Simulation summary

tetragonal ZrCu4Si3 [No. 123] was studied in r2SCAN, where its volume of the conventional unit cell (Z = 1) equals 112.6 Å³ and its volume per atom equals 14.07 Å³.
rhombohedral NaUN2 [No. 166] was studied in r2SCAN, where its volume of the conventional unit cell (hexagonal axes) equals 181.1 Å³ and its number of formula units Z equals 3.